First-principles data

When triclinic PdS6Br2 (P-1) is calculated with rev-vdW-DF2, the unit-cell volume is 212.1 Å³ and the number of formula units Z is 1.

When orthorhombic Mg3SSe2 (Immm) is calculated with r²SCAN, the unit-cell volume is 234.2 Å³ and the number of atoms in the cell is 12.

When rhombohedral ZnInSbPo (R3m) is calculated with r2SCAN+rVV10, the cell volume (hexagonal axes) is 392.9 Å³ and the number of atoms in the cell is 12.

We ran HSE06 on orthorhombic BaRu2P2 (Fmmm) and found that its unit cell volume is 392.4 Å³ and its number of atoms in the cell is 20.

We ran PBEsol on orthorhombic SrVSn2Si2 (Amm2) and found that its unit cell volume (Z = 2) is 267.2 Å³.

We ran r2SCAN+rVV10 on CsK2LiI4 (Cmcm) and found that its unit-cell volume is 1380 Å³ and its number of atoms in the cell is 32.

When Ca2TaMoO6 (P21/m) is calculated with r2SCAN+U+rVV10, the unit cell volume (20 atoms) is 243.2 Å³ and the volume per atom is 12.16 Å³.

When cubic lead zirconium oxide is calculated with LDA, the unit cell volume is 69.61 Å³ and the number of atoms in the cell is 5.